compound & symmetry & method & result \\
\hline
monoclinic As$_{3}$B$_{2}$In$_{2}$P & Cm, No. 8 & r2SCAN & unit-cell volume 315.2 Å³; number of atoms in the cell 16; volume per atom 19.70 Å³ \\
monoclinic CdMg$_{2}$O$_{5}$Zn$_{2}$ & Cm, No. 8 & r2SCAN & unit-cell volume (20 atoms) 251.5 Å³; volume per atom 12.58 Å³ \\
tetragonal NbO$_{6}$Re & P4, No. 75 & r²SCAN+U & unit-cell volume (8 atoms) 111.4 Å³; volume per atom 13.93 Å³ \\
rhombohedral CoGePdSi$_{3}$ & R3m, No. 160 & PBEsol & unit-cell volume (hexagonal axes) 261.3 Å³; number of atoms in the cell 18 \\